Calculated properties

EuZrS₃ [No. 62] / DFT-r2SCAN / average Bader charge of Eu: 1.58 e / average Bader charge of Zr: 2.16 e / average Bader charge of S: -1.25 e
TaV₂Pt [No. 131] / DFT-r2SCAN / average Bader charge of Ta: 0.74 e / average Bader charge of V: 0.76 e / average Bader charge of Pt: -2.26 e
Ti₃Fe₄Si₄ [No. 71] / DFT-r2SCAN / average Bader charge of Ti: 1.40 e / average Bader charge of Fe: -0.26 e / average Bader charge of Si: -0.79 e
Hf2NbBi [P4/mmm] / DFT-r2SCAN / average Bader charge of Hf: 0.77 e / average Bader charge of Nb: -0.35 e / average Bader charge of Bi: -1.19 e
CaPd₃O₄ [No. 223] / DFT-r2SCAN / average Bader charge of Ca: 1.59 e / average Bader charge of Pd: 0.83 e / average Bader charge of O: -1.02 e
SrAu₁₁Ge [No. 12] / DFT-r2SCAN / average Bader charge of Sr: 1.52 e / average Bader charge of Au: -0.19 e / average Bader charge of Ge: 0.55 e
Sr₂Pt₂Cd [No. 71] / DFT-r2SCAN / average Bader charge of Sr: 1.34 e / average Bader charge of Pt: -1.31 e / average Bader charge of Cd: -0.05 e
La₂MoO₆ [No. 14] / DFT-r2SCAN / average Bader charge of La: 2.21 e / average Bader charge of Mo: 2.83 e / average Bader charge of O: -1.21 e
Sc₄GeTe₂S [No. 10] / DFT-r2SCAN / average Bader charge of Sc: 1.59 e / average Bader charge of Ge: -2.03 e / average Bader charge of Te: -1.33 e / average Bader charge of S: -1.65 e
CsPO2S [P-1] / r2SCAN+rVV10 / average Bader charge of Cs: 0.88 e / average Bader charge of P: 3.37 e / average Bader charge of O: -1.57 e / average Bader charge of S: -1.10 e
delafossite CuScO₂ [No. 166] / DFT-r2SCAN / average Bader charge of Cu: 0.58 e / average Bader charge of Sc: 2.09 e / average Bader charge of O: -1.34 e
Sc₂HfZr [No. 25] / DFT-r2SCAN / average Bader charge of Sc: 0.96 e / average Bader charge of Hf: -1.26 e / average Bader charge of Zr: -0.65 e
K₃FeSe₃ [No. 14] / r2SCAN+rVV10 / average Bader charge of K: 0.80 e / average Bader charge of Fe: 1.01 e / average Bader charge of Se: -1.14 e
Ge₃VCl₉ [No. 9] / r2SCAN+U+rVV10 / average Bader charge of Ge: 1.17 e / average Bader charge of V: 1.75 e / average Bader charge of Cl: -0.58 e
Sr₃Ni₄Ir₂As₆ [No. 71] / DFT-r2SCAN / average Bader charge of Sr: 1.44 e / average Bader charge of Ni: 0.01 e / average Bader charge of Ir: -0.67 e / average Bader charge of As: -0.50 e
Mn₂VSe₃ [No. 11] / r2SCAN+rVV10 / average Bader charge of Mn: 0.91 e / average Bader charge of V: 1.15 e / average Bader charge of Se: -0.99 e
YMn7O12 [Im-3] / r2SCAN+U / average Bader charge of Y: 2.28 e / average Bader charge of Mn: 1.81 e / average Bader charge of O: -1.24 e
Li₄YPu₃S₈ [No. 166] / DFT-r2SCAN / average Bader charge of Li: 0.91 e / average Bader charge of Y: 2.02 e / average Bader charge of Pu: 1.80 e / average Bader charge of S: -1.38 e
BaNb3Te3 [P21/m] / r2SCAN+rVV10 / average Bader charge of Ba: 1.39 e / average Bader charge of Nb: 0.59 e / average Bader charge of Te: -1.05 e
BaSc2(P2O7)2 [P-1] / DFT-r2SCAN / average Bader charge of Ba: 1.73 e / average Bader charge of Sc: 2.22 e / average Bader charge of P: 3.89 e / average Bader charge of O: -1.55 e
CaPuTe2 [P-3m1] / r2SCAN+rVV10 / average Bader charge of Ca: 1.47 e / average Bader charge of Pu: 1.34 e / average Bader charge of Te: -1.40 e
Nd3Ir4Sn13 [Pm-3n] / DFT-r2SCAN / average Bader charge of Nd: 1.54 e / average Bader charge of Ir: -1.40 e / average Bader charge of Sn: 0.08 e
Y₅Ru [No. 123] / DFT-r2SCAN / average Bader charge of Ru: -2.35 e
YMoFe11 [Imm2] / DFT-r2SCAN / average Bader charge of Y: 1.67 e / average Bader charge of Mo: 0.26 e / average Bader charge of Fe: -0.18 e